r²SCAN+rVV10 run on Rb2Np2SnSe6 (C2/m) finished: energy above hull (E_hull) = 31 meV atom⁻¹, energy of cohesion = 4.24 eV/atom, density = 5.56 g/cm³, ΔE_f with SOC = -1.401 eV/atom
DFT-r2SCAN run on Ca2WN3 (P-1) finished: 11 component of the elastic stiffness tensor in Voigt notation = 131 GPa, 12 component of the elastic stiffness tensor in Voigt notation = 70.2 GPa, 13 component of the elastic stiffness tensor in Voigt notation = 53.4 GPa, 22 component of the elastic stiffness tensor in Voigt notation = 198 GPa, 23 component of the elastic stiffness tensor in Voigt notation = 71.3 GPa, 33 component of the elastic stiffness tensor in Voigt notation = 144 GPa